DFT results

1. LiRbF2 in C2/c: r2SCAN E above hull 4 meV atom⁻¹, cohesion energy 4.04 eV atom⁻¹, ρ_calc 3.48 g/cm^3
2. ZrBaSe3 in Pm-3m: r2SCAN+rVV10 E above hull 93 meV atom⁻¹, cohesion energy 5.13 eV atom⁻¹, ρ_calc 5.38 g/cm^3
3. PbSe2 in Pnnm: r2SCAN+rVV10 E above hull 107 meV atom⁻¹, cohesion energy 3.17 eV atom⁻¹, ρ_calc 6.49 g/cm^3, SOC-corrected formation energy -0.275 eV atom⁻¹
4. full-Heusler BiTlLi2: r2SCAN E above hull 12 meV atom⁻¹, cohesion energy 2.30 eV atom⁻¹, ρ_calc 7.75 g/cm^3, SOC-corrected formation energy -0.401 eV atom⁻¹
5. PaTl2KS4 in P2/m: r2SCAN+rVV10 E above hull 14 meV atom⁻¹, cohesion energy 4.36 eV atom⁻¹, ρ_calc 5.97 g/cm^3, SOC-corrected formation energy -1.229 eV atom⁻¹
6. SrSnS2 in Pmn21: r2SCAN+rVV10 E above hull 65 meV atom⁻¹, cohesion energy 4.34 eV atom⁻¹, ρ_calc 4.29 g/cm^3, SOC-corrected formation energy -1.441 eV atom⁻¹
7. ZnSrF4 in I41/a: r2SCAN E above hull 17 meV atom⁻¹, cohesion energy 4.53 eV atom⁻¹, ρ_calc 4.41 g/cm^3
8. Al3GdPb2O8 in Pn-3m: r2SCAN E above hull 22 meV atom⁻¹, cohesion energy 5.88 eV atom⁻¹, ρ_calc 6.08 g/cm^3, SOC-corrected formation energy -2.758 eV atom⁻¹